Simulation summary

formula & space group & case & experiment & functional & remark & result \\
\hline
Ba$_2$InZrS$_5$ & Cmc2$_1$, no. 36 & - & - & r2SCAN+rVV10 & - & energy above the convex hull 87 meV/atom; cohesive energy (E$_{coh}$) 4.99 eV/atom; Fermi-level density of states 0.16 per eV per atom; γ$_{band}$ 3.51 mJ/(mol K²); density 4.63 g/cm^3 \\
NdTl$_3$ & Pm-3m, no. 221 & - & formation enthalpy -39.82 kcal/mol, or -0.4317 eV/atom (AuCu3 type, 298 K, DTA) & r2SCAN & 4f levels left out & energy above the convex hull 0.0 meV/atom; Fermi-level density of states 0.47 per eV per atom; γ$_{band}$ 4.44 mJ/(mol K²); density 11.4 g/cm^3; formation energy E$_f$ calculated with spin–orbit coupling (SOC) -0.420 eV/atom \\
Ba$_5$Ga$_6$ & P6$_3$/mcm, no. 193 & - & - & r2SCAN & - & energy above the convex hull 0.0 meV/atom; cohesive energy (E$_{coh}$) 2.99 eV/atom; Fermi-level density of states 0.08 per eV per atom; γ$_{band}$ 2.0 mJ/(mol K²); density 4.83 g/cm^3 \\
NiHf & P21/m & - & - & PBEsol+DMFT & - & γ$_{el}$ 3.004 mJ/(mol K²) \\
Ba$_4$SrAl$_6$ & P-6m2, no. 187 & - & - & r2SCAN & - & energy above the convex hull 19 meV/atom; cohesive energy (E$_{coh}$) 3.13 eV/atom; Fermi-level density of states 0.77 per eV per atom; γ$_{band}$ 19.9 mJ/(mol K²); density 3.78 g/cm^3 \\
ScZrNi$_2$ & Cmmm, no. 65 & - & - & PBEsol+DMFT & - & γ$_{el}$ 10.500 mJ/(mol K²) \\
Zn$_2$SnTe$_4$ & P-42m, no. 111 & - & - & r2SCAN+rVV10 & - & constant-volume heat capacity (Cv, 50 K) 82.6 J/(mol K); constant-volume heat capacity (Cv, 100 K) 135.1 J/(mol K); constant-volume heat capacity (Cv, 200 K) 162.4 J/(mol K); constant-volume heat capacity (Cv, 298 K) 169.4 J/(mol K); constant-volume heat capacity (Cv, 600 K) 172.9 J/(mol K); constant-volume heat capacity (Cv, 1000 K) 174.3 J/(mol K) \\
B19 TiAu martensite & - & -0.75% uniaxial strain parallel to [010] & - & PBEsol+DMFT & - & γ$_{el}$ 15.468 mJ/(mol K²) \\
CsSmCdSe$_3$ & Cmcm, no. 63 & - & - & r2SCAN+rVV10 & - & vibrational entropy at 50 K 51.0 J/(mol K); vibrational entropy at 100 K 119.4 J/(mol K); vibrational entropy at 200 K 210.6 J/(mol K); vibrational entropy at 298 K 267.6 J/(mol K); vibrational entropy at 600 K 370.8 J/(mol K); vibrational entropy at 1000 K 447.0 J/(mol K) \\
TaW$_3$Ru$_2$ & Cmmm, no. 65 & - & - & PBEsol+DMFT & - & γ$_{el}$ 16.212 mJ/(mol K²) \\
Pt2NiAl3 & P4/mmm & - & - & PBEsol+DMFT & - & γ$_{el}$ 4.968 mJ/(mol K²) \\
Ca$_2$WO$_5$ & C2, no. 5 & - & - & r2SCAN & - & vibrational entropy at 50 K 12.0 J/(mol K); vibrational entropy at 100 K 41.6 J/(mol K); vibrational entropy at 200 K 106.4 J/(mol K); vibrational entropy at 298 K 161.6 J/(mol K); vibrational entropy at 600 K 280.8 J/(mol K); vibrational entropy at 1000 K 378.4 J/(mol K) \\